DFT results

## thortveitite-type cadmium pyrovanadate, for T = 300 K
DFT (r2SCAN) results
lattice thermal conductivity within one 100 nm grain (a): 2.5 W/(m K)
lattice thermal conductivity within one 100 nm grain (b): 1.8 W/(m K)
lattice thermal conductivity within one 100 nm grain (c): 2.2 W/(m K)

## hexagonal K₅AgP₂ (No. 194)
hybrid DFT (HSE06) results
calculated least direct gap: 1.26 eV
calculated band gap with spin-orbit coupling: 1.19 eV